With vdW-DF3-opt1, we obtain for Ca2Ni4AgBi3 (P-4m2) a cell volume V of 202.4 Å³, a number of atoms in the cell of 10 and a volume per atom of 20.24 Å³.